Computed values

r2SCAN+U gives TiPaFe2O6 in P1, #1 an effective density of states for holes at T = 300 K of 4.4e+20 cm⁻³, a splitting between the top valence band and the next same-spin band of 0.99 eV and a magnitude of the VBM offset between spin channels of 0.87 eV.
r2SCAN+U gives 12R-Rb2LiFeF6 in R-3m an effective density of states for holes at T = 300 K of 2.4e+21 cm⁻³, a splitting between the top valence band and the next same-spin band of 0.00 eV and a magnitude of the VBM offset between spin channels of 0.50 eV.
r2SCAN+U predicts that Mn2AgNaCl6 in R3, #146 has an effective density of states for holes at T = 300 K of 2.3e+20 cm⁻³, a splitting between the top valence band and the next same-spin band of 0.00 eV and a magnitude of the VBM offset between spin channels of 0.04 eV.
r2SCAN+U gives VCuKCl5 in C2/c, #15 an effective density of states for holes at T = 300 K of 3.3e+19 cm⁻³, a splitting between the top valence band and the next same-spin band of 0.09 eV and a magnitude of the VBM offset between spin channels of 0.27 eV.
r2SCAN+rVV10 gives NpInRb2Br6 in P21/c, #14 an effective density of states for holes at T = 300 K of 1e+20 cm⁻³, a splitting between the top valence band and the next same-spin band of 0.00 eV and a magnitude of the VBM offset between spin channels of 0.91 eV.
r2SCAN+U+rVV10 gives CoCs3Cl7 in P21/c, #14 an effective density of states for holes at T = 300 K of 1.2e+20 cm⁻³, a splitting between the top valence band and the next same-spin band of 0.00 eV and a magnitude of the VBM offset between spin channels of 0.11 eV.
r2SCAN meta-GGA predicts that VCe2O2Se2 in C2/m, #12 has an effective density of states for holes at T = 300 K of 2.2e+21 cm⁻³, a splitting between the top valence band and the next same-spin band of 0.00 eV and a magnitude of the VBM offset between spin channels of 1.90 eV.
r2SCAN meta-GGA gives CuNpSe2 in P21/c an effective density of states for holes at T = 300 K of 5.9e+19 cm⁻³, a splitting between the top valence band and the next same-spin band of 0.08 eV and a magnitude of the VBM offset between spin channels of 0.52 eV.
r2SCAN meta-GGA predicts that Ca4Mg4O17P4F3 in C2, #5 has an effective density of states for holes at T = 300 K of 1.2e+21 cm⁻³, a splitting between the top valence band and the next same-spin band of 0.00 eV and a magnitude of the VBM offset between spin channels of 0.02 eV.
r2SCAN meta-GGA predicts that Ti5La4O2S12 in Amm2, #38 has an effective density of states for holes at T = 300 K of 5e+19 cm⁻³, a splitting between the top valence band and the next same-spin band of 0.04 eV and a magnitude of the VBM offset between spin channels of 0.05 eV.
r2SCAN+rVV10 predicts that C20H14MnO10 in P-1, #2 has an effective density of states for holes at T = 300 K of 5.8e+20 cm⁻³, a splitting between the top valence band and the next same-spin band of 0.46 eV and a magnitude of the VBM offset between spin channels of 2.02 eV.
r2SCAN+U predicts that MnErO3 in P63cm, #185 has an effective density of states for holes at T = 300 K of 3.2e+20 cm⁻³, a splitting between the top valence band and the next same-spin band of 0.00 eV and a magnitude of the VBM offset between spin channels of 0.48 eV.
r2SCAN+U+rVV10 gives MnZn2RbCl8 in P-1, #2 an effective density of states for holes at T = 300 K of 1.2e+20 cm⁻³, a splitting between the top valence band and the next same-spin band of 0.09 eV and a magnitude of the VBM offset between spin channels of 0.09 eV.
r2SCAN+U predicts that sarcopside-type Co3P2O8 has an effective density of states for holes at T = 300 K of 4e+20 cm⁻³, a splitting between the top valence band and the next same-spin band of 0.00 eV and a magnitude of the VBM offset between spin channels of 0.07 eV.
r2SCAN meta-GGA gives V5NaSe8 in Cm, #8 an effective density of states for holes at T = 300 K of 2e+20 cm⁻³, a splitting between the top valence band and the next same-spin band of 0.05 eV and a magnitude of the VBM offset between spin channels of 0.41 eV.